Formula  Space group  Method  Remark  Formation energy [eV per atom]  measured
monoclinic AgCaSr₃  Cm  r2SCAN meta-GGA  -  -0.12  -
Zr3Cu3O  Fd-3m  r2SCAN meta-GGA  -  -0.92  -
orthorhombic In₄TiHf₃  Pmna  r2SCAN meta-GGA  -  -0.18  -
orthorhombic CdTl₂Br₃Cl  Immm  r2SCAN+rVV10  -  -1.04  -
LaAu  Pnma  revPBE+D3  -  -0.72  -
rhombohedral Pt₁₂Ni₆Fe  R-3  r2SCAN meta-GGA  -  -0.12  -
orthorhombic FeNdSi₂  Cmcm  r2SCAN meta-GGA  -  -0.59  -
hexagonal SnAuLa  P-6m2  r2SCAN meta-GGA  -  -0.91  -
trigonal Cr₂BiTlO₈  P-3  r2SCAN meta-GGA  -  -1.64  -
tetragonal Al₂Te₅  I4/m  r2SCAN+rVV10  -  -0.39  -
TaNb3As2P2  C2  DFT (PBEsol)  -  -0.89  -
orthorhombic ZnCaNa₂As₂  Pmc2₁  r2SCAN meta-GGA  -  -0.84  -
CaHgZn2S4  I-42m  r2SCAN meta-GGA  -  -1.04  -
trigonal Pt₃TeS₃Se₂  P3m1  HSE06+D3(BJ)  doubtful: it includes the strain energy of another functional's geometry  -0.45  -
tetragonal Al₂Sr₃O₆  I4/mmm  r2SCAN meta-GGA  -  -3.22  Al2Sr3O6 (Pa-3): formation enthalpy = -3544.7 kJ/mol (298 K)
monoclinic GaAgSr  C2/m  r2SCAN meta-GGA  -  -0.40  -
orthorhombic CoRu₂Mo  Cmcm  MACE-MPA-0 (machine-learned potential)  -  -0.01  -
VRh2Ga  I4/mmm  DFT (PBEsol)  -  -0.57  -
Rb5Au2I  I4/mcm  r2SCAN meta-GGA  -  -0.55  -
tetragonal TaSi  I4₁md  TM  -  -0.22  -
tetragonal BiGaSn₂In₄  P-4m2  r2SCAN meta-GGA  -  0.13  -
monoclinic PuNpSr₂O₆  P2₁/c  r2SCAN+U  -  -3.42  -
cubic AsS  F-43m  SCAN+rVV10  -  0.50  As4S4 (P21/c): formation enthalpy = -138.1 kJ/mol (298 K)
monoclinic Fe₅O₂F₈  P2₁/c  r2SCAN+U  -  -2.32  -